DFT results

| formula | symmetry | functional | result | observed |
|---|---|---|---|---|
| AgRh(PO4)2 | P-1 | r²SCAN | energy above hull 25 meV/atom; cohesive energy 4.73 eV/atom; states at Fermi level 0.23 per eV per atom; unenhanced Sommerfeld coefficient 6.5 mJ/(mol K²); density 4.60 g/cm³ | - |
| Sc3PtAu2 | P4/mmm | r²SCAN | energy above hull 7 meV/atom; cohesive energy 5.11 eV/atom; states at Fermi level 0.57 per eV per atom; unenhanced Sommerfeld coefficient 8.10 mJ/(mol K²); density 10.65 g/cm³; formation energy with spin-orbit coupling -1.023 eV/atom | - |
| ScMg2Ir | Cmcm | r²SCAN | energy above hull 68 meV/atom; cohesive energy 4.14 eV/atom; states at Fermi level 0.47 per eV per atom; unenhanced Sommerfeld coefficient 4.44 mJ/(mol K²); density 6.06 g/cm³; formation energy with spin-orbit coupling -0.482 eV/atom | - |
| Sr6Pd2Au | P-31m | r²SCAN | energy above hull 24 meV/atom; cohesive energy 2.97 eV/atom; states at Fermi level 0.58 per eV per atom; unenhanced Sommerfeld coefficient 12.24 mJ/(mol K²); density 4.37 g/cm³; formation energy with spin-orbit coupling -0.478 eV/atom | - |
| Zr2TiIn | C2/m | r²SCAN | energy above hull 42 meV/atom; cohesive energy 4.84 eV/atom; states at Fermi level 0.81 per eV per atom; unenhanced Sommerfeld coefficient 7.64 mJ/(mol K²); density 6.69 g/cm³ | - |
| LaFeGaAl2 | P4/mmm | r²SCAN | energy above hull 162 meV/atom; cohesive energy 4.08 eV/atom; states at Fermi level 0.24 per eV per atom; unenhanced Sommerfeld coefficient 2.75 mJ/(mol K²); density 5.44 g/cm³ | - |
| Ta2Nb5Cr | Pbam | r²SCAN | energy above hull 65 meV/atom; cohesive energy 6.38 eV/atom; states at Fermi level 0.96 per eV per atom; unenhanced Sommerfeld coefficient 18.00 mJ/(mol K²); density 10.38 g/cm³; formation energy with spin-orbit coupling 0.059 eV/atom | - |
| Ti2Nb6Sn | C2/m | r²SCAN | energy above hull 82 meV/atom; cohesive energy 5.77 eV/atom; states at Fermi level 1.03 per eV per atom; unenhanced Sommerfeld coefficient 21.87 mJ/(mol K²); density 7.83 g/cm³; formation energy with spin-orbit coupling -0.077 eV/atom | - |
| PuZn2 | Fd-3m | r²SCAN | energy above hull 41 meV/atom; cohesive energy 2.34 eV/atom; states at Fermi level 0.71 per eV per atom; unenhanced Sommerfeld coefficient 5.01 mJ/(mol K²); density 11.04 g/cm³; formation energy with spin-orbit coupling -0.256 eV/atom | density = 10.54 g/cm³ (Cu2Mg type, X-ray density) |
| LaPd2Au | Pmma | r²SCAN | energy above hull 22 meV/atom; cohesive energy 4.68 eV/atom; states at Fermi level 0.27 per eV per atom; unenhanced Sommerfeld coefficient 2.56 mJ/(mol K²); density 11.06 g/cm³; formation energy with spin-orbit coupling -0.797 eV/atom | - |
| SrCu2Al | R3m | r²SCAN | energy above hull 79 meV/atom; cohesive energy 3.47 eV/atom; states at Fermi level 0.43 per eV per atom; unenhanced Sommerfeld coefficient 4.08 mJ/(mol K²); density 4.65 g/cm³ | - |
| ZrGa | Cmcm | r²SCAN | energy above hull 0.0 meV/atom; cohesive energy 4.99 eV/atom; states at Fermi level 0.54 per eV per atom; unenhanced Sommerfeld coefficient 2.54 mJ/(mol K²); density 6.95 g/cm³ | - |